Compound & Symmetry & Theory & Remark & Result & measured \\
\hline
AlAs₃O₉ & #9 & HSE & - & electronic permittivity 2.85; refractive index 1.69; birefringence 0.017; reflectance below the gap 0.066; electronic polarisability 15.4 Å³ per formula unit & - \\
Ag2BeSnS4 & I-4 & HSE & - & electronic permittivity 6.07; refractive index 2.46; birefringence 0.036; reflectance below the gap 0.179; electronic polarisability 25.5 Å³ per formula unit & - \\
Zr₂P₂O₁₂Se & #9 & r²SCAN & has imaginary modes & electronic permittivity 2.86; refractive index 1.69; birefringence 0.028; reflectance below the gap 0.066; electronic polarisability 24.6 Å³ per formula unit; highest polar longitudinal frequency 1202 cm-1 & - \\
TaFeLaCaO₆ & #7 & r²SCAN+U and HSE06 & - & electronic permittivity 4.33; ionic permittivity 20.3; refractive index 2.08; birefringence 0.025; reflectance below the gap 0.123; electronic polarisability 15.8 Å³ per formula unit & - \\
TaFeSr₂O₆ & #14 & HSE & - & electronic permittivity 4.51; refractive index 2.12; birefringence 0.010; reflectance below the gap 0.129; electronic polarisability 16.1 Å³ per formula unit & - \\
Ca2SiO4 & P21/m & r²SCAN & has imaginary modes & electronic permittivity 2.97; refractive index 1.72; birefringence 0.031; reflectance below the gap 0.071; electronic polarisability 8.67 Å³ per formula unit; highest polar longitudinal frequency 1025 cm-1 & Ca2SiO4 (larnite, P21/c): size of the birefringence = 0.023 (at 589 nm); Ca2SiO4 (β (larnite), P21/c): refractive index = 1.715 (at 589 nm) \\
ZnNdSbO & #129 & HSE & - & electronic permittivity 9.85; refractive index 3.14; birefringence 0.492; reflectance below the gap 0.267; electronic polarisability 14.8 Å³ per formula unit & - \\
NiBiLaBaO₆ & #1 & r²SCAN+U and HSE06 & - & electronic permittivity 4.98; ionic permittivity 13.6; refractive index 2.23; birefringence 0.060; reflectance below the gap 0.145; electronic polarisability 18.8 Å³ per formula unit & - \\
V₂GaBiO₈ & #164 & HSE & - & electronic permittivity 4.11; refractive index 2.03; birefringence 0.175; reflectance below the gap 0.115; electronic polarisability 20.1 Å³ per formula unit & - \\
BeMgO₂ & #33 & HSE & - & electronic permittivity 2.84; refractive index 1.68; birefringence 0.011; reflectance below the gap 0.065; electronic polarisability 3.28 Å³ per formula unit & - \\
Cs₂S₅ & #19 & HSE & - & electronic permittivity 3.61; refractive index 1.90; birefringence 0.121; reflectance below the gap 0.096; electronic polarisability 24.3 Å³ per formula unit & - \\
MoGaO₄ & #109 & HSE06, on the structure from r²SCAN+U & - & electronic permittivity 5.30 & - \\
FeSn₂C₆N₆ & #147 & r²SCAN and r²SCAN+rVV10 & - & electronic permittivity 3.97; ionic permittivity 4.47; refractive index 1.99; birefringence 0.131; reflectance below the gap 0.110; electronic polarisability 27.3 Å³ per formula unit & - \\
Y₄N₂Te₂S & #12 & r²SCAN & - & electronic permittivity 7.03; ionic permittivity 8.85; refractive index 2.65; birefringence 0.189; reflectance below the gap 0.205; electronic polarisability 34.8 Å³ per formula unit & - \\
Sm(OH)2Cl & Pnma & HSE & - & electronic permittivity 3.21; refractive index 1.79; birefringence 0.040; reflectance below the gap 0.080; electronic polarisability 7.54 Å³ per formula unit & - \\
TiFeO₃ & #9 & r²SCAN+U and HSE06 & - & electronic permittivity 5.59; ionic permittivity 19.4; refractive index 2.36; birefringence 0.194; reflectance below the gap 0.164; electronic polarisability 7.60 Å³ per formula unit & TiFeO3 (ilmenite, R-3): refractive index = 2.7 (at 589 nm, in the basal plane) \\